We ran PBEsol on SrMnZrN3 in P21/m and found that its unit cell volume is 172.4 Å³ and its number of atoms in the cell is 12.
We ran PBEsol on FeNiCo16 in C2/m and found that its unit-cell volume is 376.6 Å³, its number of atoms in the cell is 36 and its volume per atom is 10.46 Å³.
When MgZnO2 in R-3m is calculated with PBEsol, the cell volume V (hexagonal axes) is 229.1 Å³ and the number of atoms in the cell is 24.
We ran HSE06 on SrThCl6 in R-3 and found that its unit cell volume (hexagonal axes, 24 atoms) is 829.4 Å³.
We ran PBEsol on ScAg4 in I4/m and found that its unit cell volume is 171.7 Å³ and its number of atoms in the cell is 10.
We ran PBE on TaMoN in P4/nmm and found that its volume of the conventional unit cell is 74.94 Å³, its number of atoms in the cell is 6 and its volume per atom is 12.49 Å³.
We ran PBE+U on La3Mn5ZrO14 in P321 and found that its volume of the conventional unit cell (23 atoms) is 325.9 Å³ and its volume per atom is 14.17 Å³.
When BeZn4S5 in I-4m2 is calculated with r2SCAN+rVV10, the unit cell volume (20 atoms) is 365.8 Å³.
We ran r2SCAN on Ni3MoO6 in R3 and found that its unit-cell volume (hexagonal axes) is 301.8 Å³ and its number of formula units Z is 3.
When Li2PbNBi in P4mm is calculated with MS2, the unit-cell volume is 94.23 Å³, the number of formula units Z is 1 and the volume per atom is 18.85 Å³.
When CaY2Au3 in P4/mmm is calculated with PBEsol, the volume of the conventional unit cell (Z = 1) is 135.8 Å³.
When InGeSb in P3m1 is calculated with PBEsol, the unit-cell volume (3 atoms) is 75.53 Å³.
When KBrO3 in R3m is calculated with r2SCAN+rVV10, the unit cell volume (hexagonal axes, Z = 3) is 242.9 Å³ and the volume per atom is 16.19 Å³.
When CaLiGa3 in I-4m2 is calculated with PET-MAD-S 1.6 (machine-learned potential), the cell volume is 193.5 Å³ and the number of formula units Z is 2.
We ran r2SCAN+rVV10 on C32H34B2N4O4 in P-1 and found that its volume of the unit cell is 687.0 Å³ and its number of atoms in the cell is 76.
When Mg2TiO4 in P4122 is calculated with AM05, the volume of the unit cell (Z = 4) is 301.1 Å³.
We ran MACE-MPA-0 (machine-learned potential) on Mn2ZnC in R3m and found that its conventional cell volume (hexagonal axes) is 131.5 Å³ and its number of atoms in the cell is 12.
When RbCaSbBr6 in P-31c is calculated with AM05, the unit cell volume is 714.1 Å³ and the number of atoms in the cell is 18.
When B2 PdIn is calculated with PBEsol, the unit-cell volume (Z = 1) is 34.30 Å³.
When V2InC in P63/mmc is calculated with r2SCAN, the conventional cell volume (Z = 2) is 105.9 Å³ and the volume per atom is 13.24 Å³.
When Ba2PI in R-3m is calculated with PBEsol, the unit cell volume (hexagonal axes) is 464.9 Å³ and the number of formula units Z is 3.
When PtNiSi2 in Pmn21 is calculated with PBEsol, the volume of the unit cell is 108.0 Å³ and the number of formula units Z is 2.
When LaW2Al4 in I4/mmm is calculated with r2SCAN, the cell volume V (Z = 2) is 251.7 Å³.
When InGaSSe in R3m is calculated with SevenNet-0+D3(BJ) (machine-learned potential), the unit cell volume (hexagonal axes, 12 atoms) is 303.5 Å³.
When CaZnBi in I4/mmm is calculated with r2SCAN, the cell volume is 312.0 Å³, the number of atoms in the cell is 12 and the volume per atom is 26.00 Å³.
We ran PBEsol on Ga4As3Sb in R3m and found that its unit-cell volume (hexagonal axes) is 578.7 Å³ and its number of formula units Z is 3.
We ran PBEsol on RhCu2Al3 in Fmm2 and found that its volume of the conventional unit cell (24 atoms) is 327.5 Å³.
We ran r2SCAN on Ce2Pd3Si3 in Pmmn and found that its unit-cell volume (Z = 2) is 306.7 Å³.
When NaIF2 in R-3m is calculated with PET-MAD-S 1.6 (machine-learned potential), the unit-cell volume (hexagonal axes, 12 atoms) is 298.3 Å³.
We ran HSE06 on Mg8SeTe7 in P3m1 and found that its unit cell volume (16 atoms) is 524.5 Å³.
When Ag3Au5Al6 in Amm2 is calculated with r2SCAN, the volume of the unit cell (28 atoms) is 460.3 Å³ and the volume per atom is 16.44 Å³.
We ran SevenNet-0 (machine-learned potential) on TiRhCoZn in F-43m and found that its cell volume (16 atoms) is 214.5 Å³.